First-principles data

When PbTa₃(PO₄)₆ (space group R3, No. 146) is calculated with DFT-r2SCAN, the mean Bader charge (Pb) is 1.96 e, the mean Bader charge (Ta) is 3.17 e, the mean Bader charge (P) is 3.91 e and the mean Bader charge (O) is -1.46 e.